DFT results

Ce₂PdPt₅Al₄ (space group No. 65)
functional: rev-vdW-DF2+SOC
remark: another spin order may be lower
net moment per formula unit: 1.18 μB

Na₃AlF₆ (space group No. 146)
functional: GGA-PBEsol
magnetic moment: 0.00 μB per formula unit

FePt (space group No. 221)
functional: LDA
remark: not the ground state
net magnetic moment: 3.44 μB per formula unit

CuAlS2 (space group Pna21)
functional: r2SCAN+rVV10
magnetic moment: 0.00 μB/formula unit

orthorhombic-II ZrO₂
functional: GGA-PBE
magnetic moment: 0.00 μB/formula unit

CsCuAm₂S₄ (space group No. 63)
functional: r2SCAN+rVV10
magnetic moment: 12.0 μB per formula unit

AgCuF₆ (space group No. 148)
functional: TASK
net moment: 0.24 μB/formula unit

Hf₄Os₅Si (space group No. 123)
functional: r²SCAN
magnetic moment: 0.00 μB per formula unit

Y₂AsO₃F₃ (space group No. 2)
functional: r2SCAN+D4
net moment per formula unit: 0.00 μB

BaFe2(PO4)2 (space group P1)
functional: r2SCAN+U
total magnetic moment: 0.00 μB per formula unit

HfVS3Te (space group P3m1)
functional: r2SCAN+rVV10
remark: another spin order may be lower
net moment m per formula unit: 1.27 Bohr magnetons

BaZrO3 (space group I4/mcm)
functional: r²SCAN
magnetic moment: 0.00 μB per formula unit

FeCrO3F3 (space group C2/m)
functional: GGA-PBE
net moment per formula unit: 0.00 μB

BaMg4Ge2 (space group P42/mnm)
functional: r²SCAN
total magnetic moment: 0.00 μB per formula unit

Ni₃HfO₅ (space group No. 2)
functional: r2SCAN+U
magnetic moment: 0.00 μB per formula unit

TiVO4 (space group Pmn21)
functional: SCAN
magnetic moment: 1.00 μB per formula unit

MgAl2Se4 (space group R-3m)
functional: rev-vdW-DF2
total magnetic moment: 0.00 μB per formula unit

KTP-type KGeO(PO₄)
functional: r²SCAN
total magnetic moment per formula unit: 0.00 μB

TiAg2 (space group Cmcm)
functional: HSE
remark: not the ground state
magnetic moment per formula unit: 0.83 μB

ScRhGa₅ (space group No. 123)
functional: r²SCAN
total magnetic moment: 0.00 μB per formula unit

NaMn₂As₂ (space group No. 164)
functional: r²SCAN
total magnetic moment: 0.00 μB per formula unit

CoNi4Pd3 (space group Cmmm)
functional: GGA-PBEsol
remark: another spin order may be lower
total magnetic moment: 5.45 μB per formula unit

NiAs-type MnN
functional: GGA-PBE
remark: not the ground state
net magnetic moment: 2.14 μB per formula unit

SrCa₄O₅ (space group No. 166)
functional: r²SCAN
total magnetic moment: 0.00 μB per formula unit